Computed values

GeSe2 (Ibam) by r2SCAN + SOC (remark: The undoped crystal's own electrons and holes change the coefficient by 10 μV/K or more up to 10¹⁸ per cm³ at 900 K, and the second set's often at heavier doping and lower temperature too. Those values hang on the gap, and on giving electrons and holes the same relaxation time. r2SCAN usually makes a gap too narrow. HSE06 gives these bands a gap of 1.71 eV) → intrinsic carrier density at 600 K 1.2e+15 per cm³, intrinsic carrier density at 900 K 1e+17 per cm³
BrCl5Sr3 (Amm2, orthorhombic), fixed Ba3BrCl5 cell by PBEsol → wavenumber of the lowest-lying optical phonon at the Brillouin zone centre (negative if imaginary) 26.65 cm⁻¹, one-third of the trace of the high-frequency dielectric tensor 3.162, static refractive index n(0) averaged over directions 1.778
uranium diarsenide (Pnma, orthorhombic) by r²SCAN → average net Bader charge per U atom 1.66 e, average net Bader charge per As atom -0.83 e
Bi2ClF5 (Immm, orthorhombic) by r2SCAN+rVV10 → ρ_calc 7.28 g/cm³, E_compound − E_competing phases 20 meV atom⁻¹, cohesive energy of the solid 3.77 eV atom⁻¹
Fe2O9Sr3Te (P-3m1, trigonal) by r2SCAN+U → me* in the ab plane 2.1 mₑ, electron effective mass along the c axis 8.1 mₑ
HfMnSe5Sr2 (Cmc2_1, orthorhombic) by r2SCAN+rVV10 → energy above the hull (EAH) 29 meV atom⁻¹, cohesive energy of the solid 4.82 eV atom⁻¹, ρ_calc 5.74 g/cm³, ΔEf with SOC -1.752 eV atom⁻¹
AuCuMg3Y2 (Amm2, orthorhombic) by PBEsol → average volume per atom 22.7 Å³ per atom
MnO3Zr (R3c, rhombohedral), -0.75% (0001) biaxial strain by PBEsol → maximum atom-resolved spin moment 4.263 μ_B, strain-induced change in total energy 1.278 meV atom⁻¹, average in-plane normal stress (+ tensile, − compressive) -2.057 GPa